Calculated properties

At the HSE06 level, orthorhombic Ba2CaF6 in Immm, #71 shows a calculated minimum vertical gap between the valence and conduction bands of 8.72 eV. At the PBEsol level, rhombohedral ordered Zr0.5Ti0.5NbN2 in R3m, #160 (biaxial ε_∥ = -1%, (0001) plane) shows a mean density of states in a window of roughly ±0.2 eV centred on E_F of 0.401 states/eV per atom and a ⟨σ_∥⟩ (tension positive) of -4.907 GPa.